At the rev-vdW-DF2 level, TlAl2CP [P4mm] shows a volume of the unit cell of 99.45 Å³, a number of formula units Z of 1 and a volume per atom of 19.89 Å³. According to DFT-r2SCAN, delafossite RhPdO2 has a volume of the unit cell (hexagonal axes, Z = 3) of 144.9 Å³. At the DFT-r2SCAN level, Ba3EuTi4O10 [I4/mmm] shows a volume of the unit cell (Z = 2) of 507.8 Å³. According to DFT-r2SCAN, Zn2TiMoN4 [P63/mmc] has a volume of the unit cell of 170.2 Å³ and a number of formula units Z of 2. At the r2SCAN+rVV10 level, Sr2Ir2Zn [P-3m1] shows a volume of the unit cell of 149.9 Å³, a number of formula units Z of 1 and a volume per atom of 29.98 Å³. According to r2SCAN+rVV10, Re2TeSe2S [P-1] has a volume of the unit cell of 259.6 Å³, a number of formula units Z of 2 and a volume per atom of 21.63 Å³. At the r2SCAN+rVV10 level, rock-salt LiBr [Fm-3m] shows a volume of the unit cell (Z = 4) of 161.0 Å³. At the EAM (force field) level, AuPb3 [I-42m] shows a volume of the unit cell (32 atoms) of 880.4 Å³. According to DFT-PBEsol, MgCdSeS [Pmm2] has a volume of the unit cell (8 atoms) of 160.1 Å³. According to GFN1-xTB (tight binding), alpha-Ga4GeO8 has a volume of the unit cell (Z = 2) of 299.5 Å³ and a volume per atom of 11.52 Å³. According to DFT-r2SCAN, Ga2Al7 [R-3m] has a volume of the unit cell (hexagonal axes, 27 atoms) of 439.8 Å³. According to r2SCAN+rVV10, KRbLaYS4 [P2/m] has a volume of the unit cell of 224.4 Å³ and a number of atoms in the cell of 8. According to r2SCAN+U, NaMn2O4 [Pnma] has a volume of the unit cell of 283.6 Å³ and a number of formula units Z of 4. According to HISS, Cu5SnSi [P4/mmm] has a volume of the unit cell (Z = 1) of 99.02 Å³. At the DFT-r2SCAN level, BaCu4AsS2 [P4/mmm] shows a volume of the unit cell of 140.9 Å³, a number of formula units Z of 1 and a volume per atom of 17.61 Å³. According to DFT-PBEsol, NbNi2Cu [I4/mmm] has a volume of the unit cell of 98.04 Å³ and a number of atoms in the cell of 8. At the PET-OMat-S (machine-learned potential) level, Cu5WSi4 [P4/mmm] shows a volume of the unit cell (Z = 1) of 131.1 Å³. At the MACE-MPA-0 (machine-learned potential) level, BaSrHf2O6 [Pmm2] shows a volume of the unit cell of 145.3 Å³ and a number of formula units Z of 1. At the PBEsol+D3(BJ) level, NaCl shows a volume of the unit cell (Z = 4) of 165.5 Å³. According to r2SCAN+rVV10, Cs2AgCl3 [Pnma] has a volume of the unit cell (24 atoms) of 808.3 Å³. According to MACE-MPA-0 (machine-learned potential), In2PAs [R-3m] has a volume of the unit cell (hexagonal axes) of 266.6 Å³ and a number of formula units Z of 3. At the MACE-MPA-0 (machine-learned potential) level, LiNbO3-type MgTiO3 [R3c] shows a volume of the unit cell (hexagonal axes) of 317.9 Å³, a number of atoms in the cell of 30 and a volume per atom of 10.60 Å³. According to EAM (force field), Co3Ni5 [P2/m] has a volume of the unit cell of 87.96 Å³ and a number of formula units Z of 1. At the PET-OMat-S (machine-learned potential) level, Zr2VC3 [P4/mmm] shows a volume of the unit cell of 141.6 Å³ and a number of atoms in the cell of 12. At the r2SCAN+rVV10 level, InGa4As4P [R3m] shows a volume of the unit cell (hexagonal axes) of 692.7 Å³, a number of atoms in the cell of 30 and a volume per atom of 23.09 Å³. At the BEEF-vdW level, Mg2AlB6 [R-3m] shows a volume of the unit cell (hexagonal axes, 27 atoms) of 246.0 Å³ and a volume per atom of 9.111 Å³. According to PET-OMat-S (machine-learned potential), AgSn [P21/m] has a volume of the unit cell of 89.71 Å³ and a number of atoms in the cell of 4. According to PBE+D3(BJ), Bi2Sb2STe5 [C2/m] has a volume of the unit cell of 622.8 Å³ and a number of formula units Z of 2. At the DFT-r2SCAN level, WMnSb [F-43m] shows a volume of the unit cell of 202.3 Å³, a number of formula units Z of 4 and a volume per atom of 16.86 Å³. According to PET-OMat-S+D3(BJ) (machine-learned potential), AlGa2N3 [P-3m1] has a volume of the unit cell of 54.42 Å³ and a number of atoms in the cell of 6. According to r2SCAN+D3(BJ), PbMn2Br6 [C2/m] has a volume of the unit cell of 537.6 Å³ and a number of atoms in the cell of 18. According to r2SCAN+rVV10, KPbBi [Imm2] has a volume of the unit cell of 427.1 Å³ and a number of atoms in the cell of 12.